DFT results

formula; space group; theory; result
rock-salt germanium monoselenide; Fm-3m; DFT (r2SCAN); volume of the conventional unit cell (Z = 4) 177.3 Å³
orthorhombic Pd3Cu; Cmmm; DFT (PBEsol); cell volume V (8 atoms) 110.7 Å³
trigonal Nb2WSi3C6; P3m1; DFT (r2SCAN); unit-cell volume (Z = 1) 144.0 Å³
trigonal Sn2Se3Te; P3m1; vdW-DF-cx; "volume of the unit cell 162.0 Å³; number of atoms in the cell 6"
orthorhombic Ca2IrPdZn; Imm2; DFT (PBEsol); "unit cell volume (Z = 2) 201.5 Å³; volume per atom 20.15 Å³"
orthorhombic Cd3ZnSTe3; Amm2; hybrid DFT (HSE06); "conventional cell volume (16 atoms) 497.7 Å³; volume per atom 31.11 Å³"
Sr3Ir7Ga2; R-3m; DFT (r2SCAN); conventional cell volume (hexagonal axes, 36 atoms) 657.7 Å³
orthorhombic platinum monosilicide; Pnma; optB86b-vdW; "cell volume 121.8 Å³; number of formula units Z 4"
orpiment (diarsenic trisulfide); -; vdW-DF-cx; "unit-cell volume 440.0 Å³; number of atoms in the cell 20"
monoclinic Sn4Ge4SeSTe6; Pm; DFT (r2SCAN); "unit cell volume 464.1 Å³; number of atoms in the cell 16; volume per atom 29.00 Å³"
monoclinic CsAlSe2; C2/c; SCAN; unit cell volume (16 atoms) 549.0 Å³
orthorhombic GaAlS3; Pnma; r2SCAN+D4; "unit cell volume (20 atoms) 400.0 Å³; volume per atom 20.00 Å³"
monoclinic Al4BN2As3; Cm; SevenNet-0 (machine-learned potential); unit cell volume (20 atoms) 308.0 Å³
hexagonal CaCuAl; P-6m2; DFT (PBEsol); "unit-cell volume 61.68 Å³; number of atoms in the cell 3"
Ba8AuTa15O24(PO4)16; R3; DFT (r2SCAN); "volume of the unit cell (hexagonal axes) 5268 Å³; number of atoms in the cell 384; volume per atom 13.72 Å³"
tetragonal HfZr3Ga4Sb4; I4mm; hybrid DFT (HSE06); "volume of the unit cell 517.4 Å³; number of formula units Z 2"